Simulation summary

La₂H₄Se (space group P-3m1) was studied in a fit to the RPA's screening (on r²SCAN's bands), where its inverse screening length μ equals 1.29 Å⁻¹.
AgZn₂InSe₄ (space group I-42m) was studied in a fit to the RPA's screening (on r²SCAN's bands), where its inverse screening length μ equals 1.19 Å⁻¹.
Within a fit to the RPA's screening (on r²SCAN's bands), bismuth scandate (BiScO₃) (space group R3c) is found to have an inverse screening length μ of 1.38 Å⁻¹.
Within a fit to the RPA's screening (on r²SCAN's bands), BiZn₂VO₆ (space group Pnma) is found to have an inverse screening length μ of 1.34 Å⁻¹.